{"compound": "Zn(SH)2", "space_group": "Fdd2", "method": "DFT-r2SCAN", "enthalpy of formation [eV atom⁻¹]": -0.49}
{"compound": "tetragonal Al4PtCo3", "space_group": "P4/mmm, tetragonal", "method": "DFT-r2SCAN", "enthalpy of formation [eV atom⁻¹]": -0.65}
{"compound": "Rb2Gd4Ag4S9", "space_group": "C2/m", "method": "DFT-r2SCAN", "enthalpy of formation [eV atom⁻¹]": -1.56}
{"compound": "trigonal Zn2Ag2Ca3P4", "space_group": "P-3m1, trigonal", "method": "DFT-PBEsol", "enthalpy of formation [eV atom⁻¹]": -0.72}
{"compound": "Ag8Ga", "space_group": "I4/mmm", "method": "DFT-PBEsol", "enthalpy of formation [eV atom⁻¹]": -0.02}
{"compound": "trigonal La3TeS2", "space_group": "P-3m1, trigonal", "method": "r²SCAN+rVV10", "enthalpy of formation [eV atom⁻¹]": -2.24}
{"compound": "Sc5Sn3", "space_group": "P63/mcm", "method": "rev-vdW-DF2", "enthalpy of formation [eV atom⁻¹]": -0.72}
{"compound": "rhombohedral TaCa3O6", "space_group": "R-3, rhombohedral", "method": "DFT-r2SCAN", "enthalpy of formation [eV atom⁻¹]": -3.06}
{"compound": "CrxZr1−xB2 (x = 0.25)", "space_group": "P6/mmm, hexagonal", "system": "random substitutional alloy", "method": "DFT-r2SCAN", "enthalpy of formation [eV atom⁻¹]": -0.81}
{"compound": "triclinic MgCuAg2Ba2F14", "space_group": "P-1, triclinic", "method": "r²SCAN+U", "enthalpy of formation [eV atom⁻¹]": -2.60}
{"compound": "rhombohedral In12ZnMg6", "space_group": "R-3, rhombohedral", "method": "DFT-r2SCAN", "enthalpy of formation [eV atom⁻¹]": -0.04}
{"compound": "tetragonal Cd4Rh2Mn", "space_group": "P4/mmm, tetragonal", "method": "DFT (LDA)", "remark": "doubtful: it includes the strain energy of another functional's geometry", "enthalpy of formation [eV atom⁻¹]": 0.16}
{"compound": "antifluorite magnesium germanide", "space_group": "Fm-3m, cubic", "lab value": "formation enthalpy -27.53 kcal/mol (298 K)", "method": "rSCAN", "remark": "doubtful: it includes the strain energy of another functional's geometry", "enthalpy of formation [eV atom⁻¹]": -0.35}
{"compound": "orthorhombic Sn7Ga16SiO40", "space_group": "Pmm2, orthorhombic", "method": "r²SCANh", "enthalpy of formation [eV atom⁻¹]": -1.98}
{"compound": "rhombohedral BaZn2P2O8", "space_group": "R-3, rhombohedral", "method": "DFT-r2SCAN", "enthalpy of formation [eV atom⁻¹]": -2.48}
{"compound": "orthorhombic Nb2BiO6F", "space_group": "Imma, orthorhombic", "method": "r²SCAN+rVV10", "enthalpy of formation [eV atom⁻¹]": -2.58}